{"formula": "CdZn2F6", "sg": "C2/m", "xc": "r²SCAN shifted to the HSE06 gap", "long-wavelength index of refraction": 1.49, "electronic part of the relative permittivity (εel)": 2.23, "index of refraction at 589 nm": 1.50, "birefringence Δn at long wavelengths": 0.011, "birefringence at a wavelength of 589 nm": 0.011, "νd": 76}
{"formula": "Ba4La2Ti3Nb2O18", "sg": "R-3m", "xc": "DFT (r2SCAN)", "remark": "has imaginary modes; without LO-TO splitting", "highest-frequency Γ mode without LO–TO splitting [cm-1]": 836}
{"formula": "alpha-GeS", "case": "vacant Ge site, in the growth that favours it most", "xc": "r²SCAN+rVV10 with HSE06 band edges", "defect formation energy of the +2 charge state for EF at the valence band edge [eV]": 1.86, "defect formation energy of the +1 charge state for EF at the valence band edge [eV]": 2.61, "defect formation energy of the 0 charge state for EF at the valence band edge [eV]": 1.75, "defect formation energy of the -1 charge state for EF at the valence band edge [eV]": 1.92, "defect formation energy of the -2 charge state for EF at the valence band edge [eV]": 2.17}
{"formula": "AlVSbO6", "sg": "P42nm", "xc": "r²SCAN+U", "net magnetic moment μ [μB/atom]": 0.00}
{"formula": "SrMg4Sc", "sg": "F-43m", "case": "+1.6% uniaxial strain along [110]", "xc": "PET-OMat-S (machine-learned potential)", "remark": "without LO-TO splitting", "highest-frequency Γ mode without LO–TO splitting [cm-1]": 304}
{"formula": "Pd3Ni7", "sg": "C2/m", "xc": "DFT (r2SCAN)", "volume per atom [Å3/atom]": 12.0}
{"formula": "Li3YU2Te6", "sg": "C2/m", "xc": "r²SCAN+rVV10", "electron effective mass along b [m_0]": 0.32, "electron effective mass at 5° from the normal to the bc plane [m_0]": 0.36, "electron effective mass at 5° from the c axis [m_0]": 0.50}
{"formula": "Si2GeSn", "sg": "Fmm2", "case": "at 1 GPa", "xc": "PET-OMat-S (machine-learned potential)", "volume per atom [Å3/atom]": 25.7}
{"formula": "Zr6MoAg", "sg": "I4/mmm", "xc": "DFT (r2SCAN)", "intraband plasma frequency [eV]": 3.63, "root mean square (RMS) electron velocity on the Fermi surface [×10⁵ m/s]": 3.28, "product of resistivity and mean free path [×10⁻¹⁶ Ω m²]": 13.1, "smallest principal plasma frequency [eV]": 3.21, "Drude plasma energy (maximum over directions) [eV]": 3.83, "ρλ product along the best axis [×10⁻¹⁶ Ω m²]": 12.0}
{"formula": "indium-gallium-zinc-oxygen glass (14.3 at.% In, 14.3 at.% Ga, 14.3 at.% Zn and 57.1 at.% O)", "case": "Nb_Ga center, mean over sites", "xc": "DFT (r2SCAN)", "remark": "the same calculation in HSE06 failed its lab check; a learned potential made the glass; only 2 of 6 sites gave a value", "charge-state transition level (+2/0) referenced to the VBM [eV]": 2.15}
{"formula": "Mn2B3", "sg": "Cmcm", "case": "spins alternating (001) planes", "xc": "DFT (r2SCAN)", "remark": "doubtful: it includes the strain energy of another functional's geometry", "E − EFM (FM-initialized reference) [meV per Mn atom]": 104.9}
{"formula": "Fe4Ir8In3Ga", "sg": "Pm-3m", "xc": "PBEsol+DMFT", "maximum PM-phase persistent d-shell moment [μB]": 2.989, "largest instantaneous d-shell magnetic moment [μB]": 3.105}
{"formula": "Co4Pt5", "sg": "I4/mmm", "xc": "DFT (r2SCAN)", "absolute value of the spin moment μS at the Co site (SOC included) [μB]": 2.16, "absolute value of the spin moment μS at the Pt site (SOC included) [μB]": 0.28, "net spin moment μS from a spin-orbit calculation [μB per formula unit]": 9.50}
{"formula": "KDyS2", "sg": "R-3m", "case": "at 600 K", "xc": "r²SCAN+rVV10", "size of cubic forces relative to harmonic forces in per cent for classical thermal motion": 28, "percent of heat-carrying phonon scattering due to four-phonon processes": 13, "wave-like tunneling share of κL in percent": 4}
{"formula": "AgAlGeTe4", "sg": "I-4", "xc": "r²SCAN+rVV10", "u_rms of Ag along c at 298 K [angstrom]": 0.151, "root-mean-square displacement of silver perpendicular to the c axis at 298 K [angstrom]": 0.150, "u_rms of Al along c at 298 K [angstrom]": 0.116, "root-mean-square displacement of aluminum perpendicular to the c axis at 298 K [angstrom]": 0.128, "u_rms of Ge along c at 298 K [angstrom]": 0.110, "root-mean-square displacement of germanium perpendicular to the c axis at 298 K [angstrom]": 0.113}
{"formula": "AgI4", "sg": "P1", "xc": "r²SCAN+rVV10", "first-neighbor distance r(Ag–I) [angstrom]": 2.77, "nearest-neighbour spacing d(I–I) [angstrom]": 2.85}